Calculated properties

SrCu7Mn4GaGe3Se16 (#1)
functional: hybrid DFT (HSE06)
unit cell volume (32 atoms): 759.0 Å³
volume per atom: 23.72 Å³

Ra9Pr4W11O48 (radium praseodymium tungsten oxide) (#81)
functional: DFT (r2SCAN)
unit cell volume: 1225 Å³
number of formula units Z: 1

intermetallic SrTlBi2 (#123)
functional: DFT (r2SCAN)
unit cell volume (4 atoms): 128.8 Å³

intermetallic EuAl (#59)
functional: DFT (r2SCAN)
unit cell volume: 538.8 Å³
number of atoms in the cell: 20

L10 PdMn (#123)
functional: CHGNet 0.3.0 (machine-learned potential)
remark: not the ground state; doubtful: it relaxed to a cell whose proportions differ from the given one's by over 8%
unit cell volume: 30.36 Å³
number of formula units Z: 1

B3 CaS
functional: r2SCAN+rVV10
unit cell volume: 245.7 Å³
number of atoms in the cell: 8

RuVO3 (ruthenium vanadium oxide) (#148)
functional: SevenNet-0 (machine-learned potential)
unit cell volume (hexagonal axes): 323.6 Å³
number of atoms in the cell: 30

Sc2Zr3Sb4 (scandium zirconium antimonide) (#193)
functional: DFT (r2SCAN)
unit cell volume: 402.7 Å³
number of atoms in the cell: 18

Sr2ZrHfO6 (strontium zirconium hafnium oxide) (#225)
functional: MACE-MPA-0 (machine-learned potential)
unit cell volume: 579.4 Å³
number of formula units Z: 4

Pt2S3Se (#6)
functional: rev-vdW-DF2
unit cell volume: 112.8 Å³
number of atoms in the cell: 6
volume per atom: 18.80 Å³

Mg2SeTe (#156)
functional: DFT (r2SCAN)
unit cell volume: 119.2 Å³
number of formula units Z: 1

Ag8Bi7TiF32 (silver bismuth titanium fluoride) (#139)
functional: r2SCAN0
unit cell volume: 1408 Å³
number of formula units Z: 2

intermetallic Sr8CoIrAu2 (#139)
functional: SevenNet-0 (machine-learned potential)
unit cell volume (24 atoms): 862.8 Å³

Ga4Te3SSe2 (#1)
functional: DFT-PBE
unit cell volume: 295.2 Å³
number of formula units Z: 1

intermetallic IrMn (#123)
functional: DFT (LDA)
unit cell volume: 24.16 Å³
number of formula units Z: 1

intermetallic Zr6PtSn (#200)
functional: r2SCAN+rVV10
unit cell volume: 167.6 Å³
number of atoms in the cell: 8
volume per atom: 20.95 Å³

Ag10SiGe (#44)
functional: DFT (r2SCAN)
unit cell volume (24 atoms): 409.5 Å³

intermetallic RuCuAl (#74)
functional: DFT-PBEsol
unit cell volume (Z = 4): 152.3 Å³
volume per atom: 12.69 Å³

intermetallic PdCu3Al8 (#221)
functional: DFT (r2SCAN)
unit cell volume (Z = 1): 193.0 Å³

SnO (tin oxide) (#31)
functional: r2SCAN+D3(BJ)
unit cell volume (Z = 2): 75.98 Å³

ZnIn2GeN4 (#121)
functional: r2SCAN+rVV10+SOC
unit cell volume: 212.4 Å³
number of formula units Z: 2

Fe13Co3 (P4/mmm)
functional: DFT (r2SCAN)
unit cell volume (16 atoms): 183.7 Å³

intermetallic CaMg2La (#225)
functional: PET-OMAD-S (machine-learned potential)
unit cell volume: 481.3 Å³
number of atoms in the cell: 16

HfSn3O8 (hafnium tin oxide) (#5)
functional: DFT-PBE
unit cell volume: 615.3 Å³
number of atoms in the cell: 24
volume per atom: 25.64 Å³